Computed values

[G0W0@r²SCAN, before the exciton] BeZn3Te4 (space group P-43m, no. 215): calculated band gap by G0W0, before the exciton = 3.16 eV